Calculated properties

crystal; space group; functional; result
Al3ZnSc2; Fmmm; r2SCAN meta-GGA; "per-atom electron population of the occupied Sc(3d) states 2.0; occupied Sc 3d band center relative to the Fermi level -1.64 eV; per-atom electron population of the occupied Zn(3d) states 9.9; occupied Zn 3d band center relative to the Fermi level -7.57 eV; per-atom electron population of the occupied Al(3p) states 2.6; occupied Al 3p band center relative to the Fermi level -2.94 eV"
CuK2H3; Cmce; r2SCAN meta-GGA; "per-atom electron population of the occupied K(3p) states 6.0; barycentre of the filled part of the K 3p band referenced to the valence band edge Ev -14.27 eV; per-atom electron population of the occupied Cu(3d) states 9.8; barycentre of the filled part of the Cu 3d band referenced to the valence band edge Ev -1.41 eV; per-atom electron population of the occupied H(1s) states 1.5; barycentre of the filled part of the H 1s band referenced to the valence band edge Ev -3.01 eV"
PbFr2O3; Cmcm; r2SCAN meta-GGA; "per-atom electron population of the occupied Pb(6s) states 1.0; barycentre of the filled part of the Pb 6s band referenced to the valence band edge Ev -6.17 eV; per-atom electron population of the occupied Pb(6p) states 1.0; barycentre of the filled part of the Pb 6p band referenced to the valence band edge Ev -2.27 eV; per-atom electron population of the occupied O(2p) states 5.0; barycentre of the filled part of the O 2p band referenced to the valence band edge Ev -0.98 eV"
Bi2InPd7Sb2; C2/m; r2SCAN meta-GGA; "per-atom electron population of the occupied Bi(6s) states 1.8; occupied Bi 6s band center relative to the Fermi level -10.88 eV; per-atom electron population of the occupied Bi(6p) states 3.0; occupied Bi 6p band center relative to the Fermi level -3.02 eV; per-atom electron population of the occupied Sb(5s) states 1.7; occupied Sb 5s band center relative to the Fermi level -9.62 eV"
ZrCrInS3; Cmcm; r2SCAN meta-GGA; "per-atom electron population of the occupied S(3p) states 4.6; occupied S 3p band center relative to the Fermi level -4.34 eV"
NaCrVF6; P-31c; r²SCAN+U; "per-atom electron population of the occupied Cr(3d) states 3.9; barycentre of the filled part of the Cr 3d band referenced to the valence band edge Ev -4.62 eV; per-atom electron population of the occupied V(3d) states 3.4; barycentre of the filled part of the V 3d band referenced to the valence band edge Ev -0.70 eV; per-atom electron population of the occupied F(2p) states 5.6; barycentre of the filled part of the F 2p band referenced to the valence band edge Ev -6.31 eV"
ZnCrP2O7; P-1; r²SCAN+U; "per-atom electron population of the occupied O(2p) states 4.9; barycentre of the filled part of the O 2p band referenced to the valence band edge Ev -5.44 eV"
InCoZr; P-62m; r2SCAN meta-GGA; "per-atom electron population of the occupied Zr(4d) states 3.1; occupied Zr 4d band center relative to the Fermi level -1.90 eV; per-atom electron population of the occupied Co(3d) states 7.8; occupied Co 3d band center relative to the Fermi level -1.78 eV; per-atom electron population of the occupied In(5s) states 1.1; occupied In 5s band center relative to the Fermi level -6.17 eV"
Sc6AsP2Te3; C2/m; r2SCAN meta-GGA; "per-atom electron population of the occupied P(3p) states 4.1; occupied P 3p band center relative to the Fermi level -3.57 eV; per-atom electron population of the occupied Te(5s) states 1.7; occupied Te 5s band center relative to the Fermi level -12.27 eV; per-atom electron population of the occupied Te(5p) states 4.7; occupied Te 5p band center relative to the Fermi level -3.88 eV"
Ba6IrIn2; P21/c; r2SCAN meta-GGA; "per-atom electron population of the occupied Ba(5p) states 6.0; occupied Ba 5p band center relative to the Fermi level -14.20 eV; per-atom electron population of the occupied Ir(5d) states 8.9; occupied Ir 5d band center relative to the Fermi level -2.07 eV; per-atom electron population of the occupied In(5s) states 1.7; occupied In 5s band center relative to the Fermi level -4.87 eV"
AlLiRb2P2; Ibam; r²SCAN+rVV10; "per-atom electron population of the occupied Rb(4p) states 6.0; barycentre of the filled part of the Rb 4p band referenced to the valence band edge Ev -11.94 eV; per-atom electron population of the occupied Al(3p) states 1.9; per-atom electron population of the occupied P(3p) states 4.5; barycentre of the filled part of the P 3p band referenced to the valence band edge Ev -1.58 eV"
AgInGa11; C2/m; r2SCAN meta-GGA; "per-atom electron population of the occupied Ag(4d) states 9.7; occupied Ag 4d band center relative to the Fermi level -5.90 eV; per-atom electron population of the occupied In(5s) states 1.4; occupied In 5s band center relative to the Fermi level -3.84 eV; per-atom electron population of the occupied In(5p) states 1.2; occupied In 5p band center relative to the Fermi level -3.67 eV"
YCuAl2; Cmcm; r2SCAN meta-GGA; "per-atom electron population of the occupied Y(4d) states 2.1; occupied Y 4d band center relative to the Fermi level -1.97 eV; per-atom electron population of the occupied Cu(3d) states 9.7; occupied Cu 3d band center relative to the Fermi level -3.65 eV; per-atom electron population of the occupied Al(3p) states 2.4; occupied Al 3p band center relative to the Fermi level -2.65 eV"
Ir2La4Sb; Cmcm; r2SCAN meta-GGA; "per-atom electron population of the occupied La(5d) states 2.0; occupied La 5d band center relative to the Fermi level -2.38 eV; per-atom electron population of the occupied La(4f) states 0.2; occupied La 4f band center relative to the Fermi level -2.09 eV; per-atom electron population of the occupied Ir(5d) states 8.0; occupied Ir 5d band center relative to the Fermi level -2.62 eV"
CdHPO3; R-3; r2SCAN meta-GGA; "per-atom electron population of the occupied O(2p) states 5.1; barycentre of the filled part of the O 2p band referenced to the valence band edge Ev -2.57 eV"
MgSbAsO6; P-31c; r2SCAN meta-GGA; "per-atom electron population of the occupied As(4p) states 1.1; barycentre of the filled part of the As 4p band referenced to the valence band edge Ev -5.24 eV; per-atom electron population of the occupied O(2p) states 5.0; barycentre of the filled part of the O 2p band referenced to the valence band edge Ev -2.49 eV"
ordered RuGa0.75Al0.25; Pmmm; r2SCAN meta-GGA; "per-atom electron population of the occupied Ru(4d) states 7.5; occupied Ru 4d band center relative to the Fermi level -2.10 eV; per-atom electron population of the occupied Ga(4s) states 0.9; occupied Ga 4s band center relative to the Fermi level -7.50 eV; per-atom electron population of the occupied Ga(4p) states 2.0; occupied Ga 4p band center relative to the Fermi level -3.95 eV"
C8H18ClLiN2O4; Fdd2; r²SCAN+rVV10; "per-atom electron population of the occupied H(1s) states 0.6; barycentre of the filled part of the H 1s band referenced to the valence band edge Ev -5.29 eV; per-atom electron population of the occupied Cl(3p) states 5.8; barycentre of the filled part of the Cl 3p band referenced to the valence band edge Ev -0.09 eV"
MnWB; Pnma; r2SCAN meta-GGA; "per-atom electron population of the occupied W(5d) states 4.9; occupied W 5d band center relative to the Fermi level -3.56 eV; per-atom electron population of the occupied Mn(3d) states 5.8; occupied Mn 3d band center relative to the Fermi level -2.50 eV; per-atom electron population of the occupied B(2p) states 2.7; occupied B 2p band center relative to the Fermi level -4.34 eV"
AlCu3Y4; Pmm2; r2SCAN meta-GGA; "per-atom electron population of the occupied Y(4d) states 2.1; occupied Y 4d band center relative to the Fermi level -1.70 eV; per-atom electron population of the occupied Cu(3d) states 9.7; occupied Cu 3d band center relative to the Fermi level -3.30 eV; per-atom electron population of the occupied Al(3p) states 2.6; occupied Al 3p band center relative to the Fermi level -1.81 eV"
GaCuHf4; P4/mcc; r2SCAN meta-GGA; "per-atom electron population of the occupied Hf(5d) states 3.0; occupied Hf 5d band center relative to the Fermi level -1.43 eV; per-atom electron population of the occupied Cu(3d) states 9.6; occupied Cu 3d band center relative to the Fermi level -3.72 eV; per-atom electron population of the occupied Ga(4s) states 1.0; occupied Ga 4s band center relative to the Fermi level -6.67 eV"
BaFe2In9; P6/mmm; r2SCAN meta-GGA; "per-atom electron population of the occupied In(5p) states 2.1; occupied In 5p band center relative to the Fermi level -3.31 eV"
CrWO4; Pc; r²SCAN+U; "per-atom electron population of the occupied Cr(3d) states 4.0; barycentre of the filled part of the Cr 3d band referenced to the valence band edge Ev -3.56 eV; per-atom electron population of the occupied W(5d) states 3.2; barycentre of the filled part of the W 5d band referenced to the valence band edge Ev -5.60 eV; per-atom electron population of the occupied O(2p) states 4.9; barycentre of the filled part of the O 2p band referenced to the valence band edge Ev -5.12 eV"
NpPa2O7; R-3m; r2SCAN meta-GGA; "per-atom electron population of the occupied Np(5f) states 3.8; barycentre of the filled part of the Np 5f band referenced to the valence band edge Ev -0.77 eV; per-atom electron population of the occupied O(2p) states 4.6; barycentre of the filled part of the O 2p band referenced to the valence band edge Ev -3.43 eV"
InNi2Nb2; P4_2/mnm; r2SCAN meta-GGA; "per-atom electron population of the occupied In(5p) states 2.4; occupied In 5p band center relative to the Fermi level -3.40 eV"
K3PS4; Pnma; r²SCAN+rVV10; "per-atom electron population of the occupied K(3p) states 6.0; barycentre of the filled part of the K 3p band referenced to the valence band edge Ev -12.98 eV; per-atom electron population of the occupied P(3p) states 2.8; per-atom electron population of the occupied S(3p) states 4.9; barycentre of the filled part of the S 3p band referenced to the valence band edge Ev -1.73 eV"
LaBaB12; P4/mmm; r2SCAN meta-GGA; "per-atom electron population of the occupied Ba(5p) states 5.9; occupied Ba 5p band center relative to the Fermi level -13.08 eV; per-atom electron population of the occupied La(5d) states 1.6; occupied La 5d band center relative to the Fermi level -4.60 eV; per-atom electron population of the occupied La(4f) states 0.2; occupied La 4f band center relative to the Fermi level -2.91 eV"
CoFePO4F; Cc; r²SCAN+U; "per-atom electron population of the occupied O(2p) states 5.1; barycentre of the filled part of the O 2p band referenced to the valence band edge Ev -4.73 eV; per-atom electron population of the occupied F(2p) states 5.7; barycentre of the filled part of the F 2p band referenced to the valence band edge Ev -5.20 eV"
Mg4B2S6O25; P-3; r2SCAN meta-GGA; "per-atom electron population of the occupied B(2p) states 1.2; barycentre of the filled part of the B 2p band referenced to the valence band edge Ev -7.17 eV; per-atom electron population of the occupied S(3p) states 1.2; barycentre of the filled part of the S 3p band referenced to the valence band edge Ev -6.44 eV; per-atom electron population of the occupied O(2p) states 5.0; barycentre of the filled part of the O 2p band referenced to the valence band edge Ev -3.12 eV"
BiYRb2Te4; P2/m; r²SCAN+rVV10; "per-atom electron population of the occupied Te(5s) states 1.8; barycentre of the filled part of the Te 5s band referenced to the valence band edge Ev -9.81 eV; per-atom electron population of the occupied Te(5p) states 4.8; barycentre of the filled part of the Te 5p band referenced to the valence band edge Ev -1.31 eV"
Zn4AuPt3Ba2; P-4m2; r2SCAN meta-GGA; "per-atom electron population of the occupied Ba(5p) states 6.0; occupied Ba 5p band center relative to the Fermi level -13.45 eV; per-atom electron population of the occupied Pt(5d) states 9.5; occupied Pt 5d band center relative to the Fermi level -2.87 eV; per-atom electron population of the occupied Au(5d) states 9.8; occupied Au 5d band center relative to the Fermi level -4.86 eV"
TiGa2BaO6; C2/c; r2SCAN meta-GGA; "per-atom electron population of the occupied Ti(3d) states 2.1; barycentre of the filled part of the Ti 3d band referenced to the valence band edge Ev -2.73 eV; per-atom electron population of the occupied O(2p) states 5.0; barycentre of the filled part of the O 2p band referenced to the valence band edge Ev -1.87 eV"